DFT results

KLaRbTe4Y (space group P2/m, No. 10) | r2SCAN | a-axis lattice constant 8.009 Å | b-axis lattice constant 4.623 Å | unit-cell parameter c 8.781 Å | volumetric mass density 4.626 g/cc | average nearest-neighbor distance ⟨dNN⟩ 3.269 Å | cell angle beta (conventional cell) 107.7 degrees
FSSm (space group P4/nmm, No. 129), temp. 600 K | r2SCAN | frequency at which the normalised accumulated lattice thermal conductivity reaches 50% 67 cm^-1 | frequency at which the normalised accumulated lattice thermal conductivity reaches 90% 205 cm^-1
CaSnSe3 (space group R-3), at 300 K | r²SCAN+rVV10 | 3rd-order/2nd-order force ratio in percent for thermal displacements with classical statistics 20 | 100 × τ_4ph⁻¹/τ_total⁻¹ for heat-carrying modes 5 | off-diagonal contribution to lattice thermal conductivity in percent 10
LaY3O4Br2I2 (space group I4mm) | LDA | mean atomic volume 21.1 Å^3/atom
AuCl6HgRb2 (space group C2/m, No. 12) | HSE06 | calculated bandgap 1.21 eV
TlY2Zn2 (space group P4/mbm, No. 127) | PBEsol | lowest zone-centre optic mode frequency (negative when imaginary) 37.88 cm^-1
Ca3Ga3NiSi2 (space group P-62m, No. 189) | r2SCAN | N_3d(EF) of Ca in states/(eV·Ca atom) 0.21 | N_3d(EF) of Ni in states/(eV·Ni atom) 0.23 | N_4s(EF) of Ga in states/(eV·Ga atom) 0.051 | N_4p(EF) of Ga in states/(eV·Ga atom) 0.25 | N_3p(EF) of Si in states/(eV·Si atom) 0.32
a-Sb-S-Te (36 at.% S and 24 at.% Te, balance Sb) | r²SCAN+rVV10 (remark: a learned potential made the glass; this method failed its lab check; its conductivities tend to be low) | Allen–Feldman thermal conductivity κAF at T = 100 K 0.156 W/m-K | Allen–Feldman thermal conductivity κAF at T = 150 K 0.168 W/m-K | Allen–Feldman thermal conductivity κAF at T = 200 K 0.174 W/m-K | Allen–Feldman thermal conductivity κAF at T = 250 K 0.177 W/m-K | Allen–Feldman thermal conductivity κAF at T = 400 K 0.180 W/m-K | Allen–Feldman thermal conductivity κAF at T = 500 K 0.181 W/m-K
Co4Nb3Ta (space group I4mm, No. 107) | SevenNet-l3i5 (machine-learned potential) (remark: doubtful: it relaxed to a cell whose proportions differ from the given one's by over 8%) | arithmetic mean of the Voigt and Reuss shear moduli 49.46 GPa | polycrystalline Young's modulus (Hill) 139.7 GPa | elastic stiffness coefficient c11 355.4 GPa | elastic stiffness coefficient c12 159.1 GPa | elastic stiffness coefficient c13 244.3 GPa | elastic stiffness coefficient c33 479.0 GPa
Sr3PbH2 (space group Cmcm) | r2SCAN | heat of formation -0.70 eV per atom
3C-GaP, pair made of Te incorporated on the P sublattice and a vacancy on the Ga sublattice | HSE06 | total magnetic moment in charge state -1 1 Bohr magnetons | total magnetic moment in charge state -2 0 Bohr magnetons
F4Rb2V (space group I4/mmm, No. 139) | r²SCAN+U | energy above the convex hull 0.0 meV/atom | volumetric mass density 4.10 g/cc
Ni4TlYb (space group F-43m, No. 216) | r2SCAN | Fermi-level density of states 0.81 per eV per atom
Ba2CaO6Te (space group Fm-3m, No. 225), K incorporated on the Ba sublattice | DD-RSH-CAM (remark: further charges may be stable) | acceptor ionization energy (1-/0) 1.51 eV | (1-/0) acceptor level below the conduction band 5.38 eV
Ag4CaPd2 (space group I4/mmm, No. 139) | r2SCAN | nearest-neighbour spacing d(Pd–Pd) 2.71 Å | nearest-neighbour spacing d(Ag–Ag) 2.75 Å | distance between the nearest calcium and silver atoms 2.94 Å
Hf3Rh2Sn3 (space group P-62m, No. 189) | r2SCAN | average QTAIM charge of Hf 1.55 e | average QTAIM charge of Rh -1.54 e | average QTAIM charge of Sn -0.53 e